First-principles data

amorphous Nb2O5, electrons trapped by the film itself by HSE06 (remark: this method failed its lab check; a learned potential made the glass) => standard deviation of the thermodynamic transition level ε(0/-1) with respect to the VBM, over sites 0.12 eV, standard deviation of the thermodynamic transition level ε(-1/-2) with respect to the VBM, over sites 0.33 eV, standard deviation of the thermodynamic transition level ε(0/-2) with respect to the VBM, over sites 0.17 eV
amorphous Hf18.18Si18.18O45.45N18.18, Se_Si by HSE06 (remark: this method failed its lab check in oxides; a learned potential made the glass) => standard deviation of the thermodynamic transition level ε(0/-1) with respect to the VBM, over sites 0.58 eV